Compound, Space group, Functional, Result
LaOS, Cmce, r2SCAN, c-axis hole effective mass 0.58 m_e; effective mass of holes in the b direction 0.58 m_e
InGa4I5, Immm, r2SCAN+rVV10, effective mass of holes in the b direction 0.23 m_e; mh* (∥ a) 0.27 m_e; c-axis hole effective mass 0.60 m_e
RhInZnO4, Imma, r2SCAN, c-axis hole effective mass 1.9 m_e; effective mass of holes in the b direction 2.2 m_e; mh* (∥ a) 2.9 m_e
Bi4PtMg10, I4/m, r2SCAN+rVV10, hole effective mass mh* in the (001) plane 0.35 m_e; c-axis hole effective mass 0.30 m_e